Computed values

Compound, Symmetry, System, Method, Remark, Result
O1 Zn1, -, Mg_Zn-Si_Zn, HSE06, -, "pair binding energy (Mg_Zn× + Si_Zn•• → (Mg_Zn–Si_Zn)••, energy released on pairing) -0.01 eV"
c-BN, -, Si_B-H_i, HSE06, -, "pair binding energy (Si_B• + H_i• → (Si_B–H_i)••, energy released on pairing) -0.68 eV; pair binding energy (Si_B• + H_i′ → (Si_B–H_i)×, energy released on pairing) 2.26 eV"
zinc blende SiGe, -, "As_Si-H_i, an ordered alloy", HSE06, As_Si–H_i(0) can rearrange into a lower defect; As_Si–H_i can rearrange into a lower defect, "pair binding energy (As_Si• + H_i′ → (As_Si–H_i)×, energy released on pairing) 0.49 eV"
Ga1 In1 O4 Zn1, No. 10, "Hf_In-Sn_Ga, an ordered alloy", PBE0, Hf_In–Sn_Ga(+2) can rearrange into a lower defect, "pair binding energy (Hf_In• + Sn_Ga• → (Hf_In–Sn_Ga)••, energy released on pairing) -0.10 eV"
Al1 As1, -, O_As-H_i, r2SCAN, -, "pair binding energy (O_As• + H_i• → (O_As–H_i)••, energy released on pairing) 0.06 eV; pair binding energy (O_As• + H_i′ → (O_As–H_i)×, energy released on pairing) 1.90 eV"
monoclinic ZrO2, P21/c, Ga on Zr's site next to La on Zr's site, HSE06, -, "pair binding energy (Ga_Zr′ + La_Zr′ → (Ga_Zr–La_Zr)′′, energy released on pairing) 0.29 eV"
cubic CaF2, -, La_Ca-V_Ca, HSE06, the host may rearrange around La_Ca–v_Ca(+2); a lower state of La_Ca–v_Ca(+2) may be missing; the host may rearrange around v_Ca(+1); a lower state of v_Ca(+1) may be missing, "pair binding energy (Fermi level at the host's own trapped hole's level, energy released on pairing) -0.09 eV"
Si, -, Bi_Si-Te_Si, HSE06, -, "pair binding energy (Fermi level at the valence band maximum, energy released on pairing) -0.83 eV; pair binding energy (Fermi level in the middle of the gap, energy released on pairing) 0.09 eV; pair binding energy (Fermi level at the conduction band minimum, energy released on pairing) 0.74 eV; pair binding energy (neutral defects, energy released on pairing) 0.74 eV"
alpha-quartz SiO2, No. 154, C_O-V_O, HSE06, the host may rearrange around C_O–v_O(+4); C_O–v_O(+4) may not be converged, "pair binding energy (C_O•• + V_O•• → (C_O–V_O)••••, energy released on pairing) -2.19 eV"
beta-Ga2O3, C2/m, Hf on Ga's site next to Si on Ga's site, HSE06, -, "pair binding energy (Fermi level at the host's own trapped hole's level, energy released on pairing) -0.23 eV; pair binding energy (Fermi level in the middle of the gap, energy released on pairing) -0.23 eV; pair binding energy (Fermi level at the conduction band minimum, energy released on pairing) -0.23 eV; pair binding energy (neutral defects, energy released on pairing) -0.23 eV"
Ga1 N1, -, C_Ga-Si_Ga, HSE06, -, "pair binding energy (Fermi level at the valence band maximum, energy released on pairing) -0.20 eV; pair binding energy (Fermi level in the middle of the gap, energy released on pairing) -0.04 eV; pair binding energy (Fermi level at the conduction band minimum, energy released on pairing) 0.59 eV; pair binding energy (neutral defects, energy released on pairing) 0.59 eV"
α-Al2O3, R-3c, F on O's site next to Hf on Al's site, r2SCAN, -, "pair binding energy (F_O• + Hf_Al• → (F_O–Hf_Al)••, energy released on pairing) -0.56 eV; pair binding energy (F_O• + Hf_Al× → (F_O–Hf_Al)•, energy released on pairing) 0.22 eV; pair binding energy (F_O• + Hf_Al′ → (F_O–Hf_Al)×, energy released on pairing) 1.32 eV; pair binding energy (F_O′ + Hf_Al× → (F_O–Hf_Al)′, energy released on pairing) 2.37 eV; pair binding energy (F_O′ + Hf_Al′ → (F_O–Hf_Al)′′, energy released on pairing) 2.60 eV"
rhombohedral LaAlO3, -, Hf_Al-V_La, HSE06, the host may rearrange around Hf_Al–v_La(+2); a lower state of Hf_Al–v_La(+2) may be missing, "pair binding energy (Hf_Al• + V_La• → (Hf_Al–V_La)••, energy released on pairing) 0.72 eV"
bixbyite In2O3, Ia-3, Hf on In's site next to Hf on In's site, PBE0, -, "pair binding energy (Hf_In• + Hf_In• → (Hf_In–Hf_In)••, energy released on pairing) -0.30 eV"
As1 Ga1, -, B_Ga-Si_As, r2SCAN, B_Ga–Si_As(-1) can rearrange into a lower defect, "pair binding energy (B_Ga× + Si_As′ → (B_Ga–Si_As)′, energy released on pairing) 0.27 eV"
Mg1 O1, -, Na_Mg-V_O, PBE0, -, "pair binding energy (Na_Mg′ + V_O•• → (Na_Mg–V_O)•, energy released on pairing) 1.31 eV; pair binding energy (Na_Mg′ + V_O• → (Na_Mg–V_O)×, energy released on pairing) 0.73 eV; pair binding energy (Na_Mg′ + V_O× → (Na_Mg–V_O)′, energy released on pairing) 0.07 eV"